Simulation summary

DFT-HSE06 gives Mn4GaAl (Cmmm) (-3.6% biaxial strain in the (001) plane) a calculated band gap of 0.00 eV.
DFT-HSE06 gives UB4O8 (#15) a calculated band gap of 2.84 eV.
DFT-HSE06 gives BaSrZn2Cl8 (#82) a calculated band gap of 6.03 eV.
HSE12+SOC gives CdAl2 (Fm-3m) a calculated band gap of 0.00 eV.
DFT-HSE06 gives GdYO3 (Pnma) a calculated band gap of 5.71 eV.
DFT-HSE06 gives Rb2LiFeCl6 (#225) a calculated band gap of 2.92 eV.
DFT-HSE06 gives Ba2Bi2CuMgF14 (#15) a calculated band gap of 4.77 eV.
DFT-HSE06 predicts that ScHf2Cu3 (#123) (on the lattice of ScHf2Rh3) has a calculated band gap of 0.00 eV.